r2SCAN gives PdFeSc2C [P4/mmm, tetragonal] an interband contribution to ε2 at 3 eV of 11 and an interband contribution to ε2 at 5 eV of 8.0. r2SCAN predicts that Sc4In3Sn [Pmm2] has a bulk resistivity times mean free path along the axis where the product is largest of 27.2 ×10⁻¹⁶ Ω m². HSE06 gives AgYF4 [Pnma, orthorhombic] a calculated Eg of 4.39 eV. HISS+SOC gives NaHClBr [Cm, monoclinic] ((100) plane strained biaxially by +1.5%, remaining dimensions unchanged) a calculated min. direct gap of 6.153 eV. r2SCAN gives Ag2PtPd6 [C2/m, monoclinic] an average partial charge on palladium by Bader partitioning of -0.01 e, an average partial charge on platinum by Bader partitioning of -0.21 e and an average partial charge on silver by Bader partitioning of 0.13 e. r2SCAN predicts that Mo5Sc [C2/m, monoclinic] has an average partial charge on scandium by Bader partitioning of 1.33 e and an average partial charge on molybdenum by Bader partitioning of -0.27 e. r2SCAN gives Ir3CaGe2 [P6/mmm, hexagonal] a mean atomic volume of 17.2 Å³/atom. r2SCAN predicts that In2K2CsI5 [C2/m, monoclinic] has a formation energy from the elements of -1.35 eV/atom. r2SCAN+U predicts that Mg3Cr2O8 [C2221] has a convex hull distance ΔE_hull of 85 meV per atom and a crystallographic density Dx of 3.58 g/cm^3. r2SCAN predicts that SnSrSi3O9 [P-6c2, hexagonal] has a hole effective mass in the ab plane of 6.9 m0 and an effective mass of holes in the c direction of 1.8 m0. r2SCAN predicts that Mg3Cu2Ga3 [Cmcm] has a reflectance at 450 nm of 69 %, a reflectance at 550 nm of 66 %, a reflectance at 633 nm of 70 % and a reflectance at 650 nm of 71 %. r2SCAN gives Cr8MnAg3S16 [R3m, rhombohedral] a 4d orbital population per Ag atom (occupied states) of 9.7, a silver 4d band centre (filled states only, Fermi level at zero) of -3.71 eV, a 3d orbital population per Mn atom (occupied states) of 5.2, a manganese 3d band centre (filled states only, Fermi level at zero) of -3.12 eV, a 3d orbital population per Cr atom (occupied states) of 4.7 and a chromium 3d band centre (filled states only, Fermi level at zero) of -2.19 eV.